Computed values

formula	symmetry	theory	second-order elastic constant C46 [GPa]
CoPtS4	P2/m, #10	r2SCAN+rVV10	-10.9